Computed values

Q: What does HSE give for Ni5Al3 (space group P3m1, no. 156)?
A: The magnetic moment is 0.26 μB per atom.

Task: estimate the r2SCAN with HSE06 band edges result for Se on Sb's site in half-Heusler YPdSb (space group F-43m) (in the growth that favours it most).
Answer: E_form at the VBM (q = +1) 1.22 eV and E_form at the VBM (q = 0) 1.63 eV

Q: What does r²SCAN give for TiSn(BO3)2 (space group R-3)?
A: The second-order elastic constant C15 is -11.9 GPa.

Q: What does r2SCAN+rVV10 give for Tl2MgTe2 (space group Ibam)?
A: The convex hull distance ΔE_hull is 49 meV/atom, the atomisation energy per atom is 2.87 eV per atom, the volumetric mass density is 6.65 g/cm^3 and the heat of formation with spin-orbit effects included is -0.515 eV per atom.

Task: estimate the Boltzmann equation in r2SCAN+rVV10 result for InGe2As (space group Pmm2, no. 25) (temperature: 300).
Answer: average phonon broadening relative to mode frequency at 300 K from the BTE with the r2SCAN functional 0.74 % and relative coherence contribution to the lattice thermal conductivity at 300 K (BTE, r2SCAN) 1.16 %

Q: What does AM05 give for AgCuZnGeTe4 (space group I-4, no. 82)?
A: The electronic DOS in a window of about ±0.2 eV centered on the Fermi energy is 0.111 states/eV per atom.

Task: estimate the r2SCAN+rVV10 shifted to the HSE06 gap result for C11H18O4 (space group P-1, no. 2).
Answer: direct absorption onset at α = 1 μm⁻¹ 7.05 eV, computed absorption onset relative to the band gap 0.45 eV, direct absorption onset at α = 10 μm⁻¹ 7.51 eV, direct contribution to the absorption coefficient at 589 nm 0.00 per μm and ideal solar cell efficiency for a 0.5 μm thick absorber with direct absorption only 0.0 %

Q: What does r²SCAN give for LaAgGe2S6 (space group C2/c) (remark: elastically unstable)?
A: The second-order elastic constant C44 is -8.5 GPa, the second-order elastic constant C55 is 14.3 GPa, the second-order elastic constant C66 is 16.2 GPa, the second-order elastic constant C15 is 3.3 GPa, the second-order elastic constant C25 is -6.6 GPa and the second-order elastic constant C35 is 6.5 GPa.